First-principles data

[r2SCAN+rVV10] ordered Ba₀.₈Sr₀.₂S (Immm, orthorhombic): bulk modulus = 48 GPa
[r2SCAN+D4] pyrochlore Y2Ti2O7 (Fd-3m): lattice constant a = 10.073 Å [measured: a = 10.09 Å (pyrochlore, X-ray diffraction)]
[r2SCAN+rVV10] Tl₃Sc₂PaS₆ (C2/m, monoclinic): mean Bader basin volume (Tl) = 30.9 Å³, mean Bader basin volume (Sc) = 10.2 Å³, mean Bader basin volume (Pa) = 19.6 Å³, mean Bader basin volume (S) = 27.6 Å³
[HSE06] beta-Si₃N₄, O–C defect pair (Oᵢ–C_Si) (remark: C_Si–O_i(0) can rearrange into a lower defect; C_Si–O_i can rearrange into a lower defect): binding energy (positive if they attract) (C_Si(0) + O_i(0) → C_Si–O_i(0)) = 1.55 eV
[HSE06] ZnAu (P4/mmm, tetragonal), lattice parameters set to TaAu values: elastic Debye temperature = 136.0 K
[r²SCAN] ZrNbCu2Sn4 (P4mm): calculated band gap = 0.0 eV
[r²SCAN] CaPd₄ZnGa₂ (R3̄m, rhombohedral): interband ε2 (0.5 eV) = 89, interband ε2 (0.75 eV) = 39, interband ε2 (1 eV) = 17, interband ε2 (1.25 eV) = 11, interband ε2 (1.5 eV) = 9.7, interband ε2 (2 eV) = 10
[r²SCAN] ZnFe₂GeN₄ (Pc, monoclinic): volume = 11 Å³ per atom
[r2SCAN + SOC] Sr₂P₂S₆ (P2₁/c, monoclinic): valence spin splitting = 0.00 meV, valence spin splitting coefficient α = 0.00 eV Å, conduction spin splitting = 0.00 meV, conduction spin splitting coefficient α = 0.00 eV Å
[r2SCAN+rVV10 with HSE06 band edges] SrAu₂S₂ (I4₁/amd, tetragonal), Sr vacancy defect (Vac_Sr) (remark: further charges may be stable): transition level above valence band (0/-1) = 0.05 eV, transition level below conduction band (0/-1) = 2.37 eV, transition level above valence band (-1/-2) = 0.21 eV, transition level below conduction band (-1/-2) = 2.22 eV
[r²SCAN] TlCoNbS₃ (P2₁/m, monoclinic): sizes of spin moments (with spin-orbit coupling, Co) = 1.53 μB, sizes of spin moments (with spin-orbit coupling, Nb) = 0.34 μB
[PBEsol] Sr₄Sn₂PO₇ (Cm, monoclinic), close dopant pair: interaction energy of the pair (negative for attraction) = -3.597 eV
[r²SCAN] V₃CoIr₆ (P2₁/m, monoclinic): states at Fermi level with spin-orbit coupling = 0.58 per eV per atom, cohesive energy with spin-orbit coupling = 6.14 eV/atom
[r2SCAN shifted to the HSE06 gap + SOC] K₂BaPa₂O₇ (I4/mmm, tetragonal): onset of direct absorption at 1 per μm = 5.06 eV, calculated onset above band gap = 0.51 eV, onset of direct absorption at 10 per μm = 5.90 eV, direct absorption at 589 nm = 0.00 per μm, efficiency of an ideal solar cell 0.5 μm thick by direct absorption = 0.0 %
[r²SCAN] AgCu₂SbS₄ (I4̄2m, tetragonal): rms displacement along one axis at 298 K (Ag) = 0.163 Å, rms displacement along one axis at 298 K (Cu) = 0.143 Å, rms displacement along one axis at 298 K (Sb) = 0.097 Å, rms displacement along one axis at 298 K (S) = 0.113 Å
[r²SCAN] ZrZn₂ (P6₃/mmc, hexagonal): density = 7.40 g/cm³, cohesive energy = 3.23 eV/atom, states at Fermi level = 0.429 per eV per atom [measured: ZrZn2 (cubic, Fd-3m): density = 7.16 g/cm³]
[r²SCAN] Bi₁₆Sc₁₅ZrS₄₈ (R3, rhombohedral): volume = 24 Å³ per atom
[r²SCAN] MgCu7 (Fm-3m): plasma frequency = 8.33 eV, rms Fermi velocity = 10.4 ×10⁵ m/s, resistivity times mean free path = 7.69 ×10⁻¹⁶ Ω m²
[r2SCAN+rVV10] Fm-3m GdSb(100) on Fm-3m PbTe(100): shortest distance across = 3.09 Å
[r2SCAN+rVV10] Te₃Se (Cmmm, orthorhombic): mean Bader basin volume (Te) = 30.2 Å³, mean Bader basin volume (Se) = 26.5 Å³
[r2SCAN+U] Ca₂CoAlO₅ (P1, triclinic): energy above hull = 36 meV/atom, density = 3.86 g/cm³
[r2SCAN+rVV10] K4PtP2S8 (P-1): energy above hull = 0.0 meV/atom, cohesive energy = 3.76 eV/atom, density = 2.92 g/cm³, formation energy with spin-orbit coupling = -0.986 eV/atom
[r2SCAN+rVV10 with HSE06 band edges] TlNdS₂ (R3̄m, rhombohedral), H interstitial (Hᵢ) (remark: 4f levels left out): transition level above valence band (+1/-1) = 0.82 eV, transition level below conduction band (+1/-1) = 1.33 eV
[r2SCAN + SOC] C28H30N4O4 (P-1): valence spin splitting = 0.00 meV, valence spin splitting coefficient α = 0.00 eV Å, conduction spin splitting = 0.00 meV, conduction spin splitting coefficient α = 0.00 eV Å
[r2SCAN+U] Na₃Ce₂(CO₃)₄F (P6₃/mmc, hexagonal): electron density of states mass = 14 m_e, effective density of conduction states at 300 K = 1.3e+21 per cm³, distance to the next conduction band of its spin = 0.00 eV, distance to the conduction bottom of the other spin = 0.89 eV, hole density of states mass = 27 m_e, effective density of valence states at 300 K = 3.6e+21 per cm³
[r2SCAN with HSE06 band edges] Hf5Si3 on Si(001), with segregated Y (remark: this method failed its lab check): electron barrier = 0.28 eV, hole barrier = 0.83 eV
[r²SCAN] Ba₃In₂Ga₄ (P3m1, trigonal): states at the Fermi level per eV per atom of its element (Ba 5d) = 0.41, states at the Fermi level per eV per atom of its element (In 5s) = 0.010, states at the Fermi level per eV per atom of its element (In 5p) = 0.40, states at the Fermi level per eV per atom of its element (Ga 4s) = 0.011, states at the Fermi level per eV per atom of its element (Ga 4p) = 0.33
[r²SCAN] hexagonal Al₄SiC₄: shear modulus = 136 GPa, Young's modulus = 325 GPa
[HSE06] non-crystalline TiO₂, substitutional N on the O site (N_O), arithmetic mean over sites (remark: this method failed its lab check; a learned potential made the glass): effective correlation energy U (charge 0) = -0.95 eV
[r2SCAN+U] FeHfSbO6 (P42nm): mean Bader charge (Fe) = 2.00 e, mean Bader charge (Hf) = 2.76 e, mean Bader charge (Sb) = 3.11 e, mean Bader charge (O) = -1.31 e
[r2SCAN+rVV10 with HSE06 band edges] cubic ScPt₃(111) on hexagonal MoS₂(0001) (remark: this method failed a lab check: a barrier's change between two metals on one substrate): electron barrier = 0.56 eV, hole barrier = 0.89 eV
[r²SCAN] Ca2Ir2InGa3 (Cm): unscreened plasma energy of free electrons = 4.69 eV, least unscreened plasma energy over polarisations = 2.87 eV, lowest plasmon = 13.70 eV, plasmonic quality −ε1/ε2 at 633 nm = 0.48, sunlight absorbed by an opaque piece = 41 %, daylight through a 10 nm film = 36 %